Computed values

orthorhombic MnTe2O5 in Pbcn, orthorhombic
functional: r2SCAN+U
average self-force constant of Mn: 135 N/m
average self-force constant of Te: 446 N/m
average self-force constant of O: 192 N/m

hexagonal Ba4Ta2O9(0001) grown on hexagonal MoTe2(0001)
functional: r2SCAN+rVV10 with HSE06 band edges
valence band offset of Ba4Ta2O9 with respect to MoTe2: 0.138 eV
conduction band offset of Ba4Ta2O9 with respect to MoTe2: 4.53 eV

orthorhombic Ca3SrTe2S2 in Cmmm, orthorhombic, +1.5% (001) biaxial strain, out-of-plane dimension fixed
functional: DFT (r2SCAN)
minimum optical phonon frequency ω_min at the Γ point (imaginary modes negative): -61.00 cm⁻¹
average high-frequency dielectric constant: 5.099
isotropically averaged refractive index n(λ → ∞): 2.258

Ba3AuI5 in P-6m2
functional: r2SCAN+rVV10
E_form: -1.82 eV per atom

tetragonal Pa2SrSe5 in I4/mcm, tetragonal
functional: r2SCAN+rVV10
Pa local moment: 0.84 μB

triclinic Pb4H6Cl10Si4 in P-1, triclinic, P = 1.5 GPa
functional: HSEsol
theoretical direct band gap: 2.936 eV

cubic YbTe in Fm-3m, cubic, r2SCAN+rVV10 optimized structure
functional: HISS
theoretical band-gap energy: 1.37 eV
experiment: optical gap 1.8 eV (optical absorption)

tetragonal AlInAg2Se4 in I-4, tetragonal, Ag on the In site
functional: hybrid DFT (HSE06)
acceptor ionization energy (-1/0): 0.51 eV
trap depth Ec − Et (-1/0): 1.09 eV
trap level Et − Ev (-2/-1): 1.03 eV
trap depth Ec − Et (-2/-1): 0.58 eV